First-principles data

## Y2ScInN4 (space group I-4m2)
PBEsol results
cell volume V: 210.7 Å³
number of formula units Z: 2